Calculated properties

Ce2PaO6 (space group Immm); r2SCAN meta-GGA; net magnetisation per formula unit 1.00 μB
CoIr4 (space group I4/m); r2SCAN meta-GGA (remark: the magnetic order is undecided); net magnetisation per formula unit 0.00 μB
MgNiPt2 (space group I4/mmm); DFT (PBE); net magnetisation per formula unit 1.09 μB
Fe2PdSe3 (space group Cmme); r²SCAN+rVV10; net magnetisation per formula unit 0.00 μB
BiSbCl8 (space group P2); rev-vdW-DF2; net magnetisation per formula unit 0.00 μB
TaMn2B4 (space group Immm); DFT (PBEsol); net magnetisation per formula unit 3.74 μB
MnSb2S4 (space group Pnma); r2SCAN meta-GGA; net magnetisation per formula unit 0.00 μB
HfTaOsSn (space group P4/nmm); r2SCAN meta-GGA; net magnetisation per formula unit 0.00 μB
Rb5SbO4F2 (space group Amm2); r²SCAN+rVV10; net magnetisation per formula unit 0.00 μB
CaPbV2O8 (space group C2/m); r²SCAN+U; net magnetisation per formula unit 0.00 μB
AgWO3(OH)·H2O (space group P21); r2SCAN meta-GGA; net magnetisation per formula unit 0.00 μB
CoPb2 (space group C2/m); HSE03 (remark: doubtful: it relaxed to a cell whose proportions differ from the given one's by over 8%; another spin order may be lower); net magnetisation per formula unit 1.92 μB
matlockite-type SrBrF (space group P4/nmm); r²SCAN+rVV10; net magnetisation per formula unit 0.00 μB
Ca4Au3In (space group Im-3m); r2SCAN meta-GGA; net magnetisation per formula unit 0.00 μB
CsTmCdTe3 (space group Cmcm); DFT (PBE) (remark: 4f moments left out); net magnetisation per formula unit 0.00 μB
La8Sc7SbO24 (space group P-1); HSE06 hybrid DFT; net magnetisation per formula unit 0.00 μB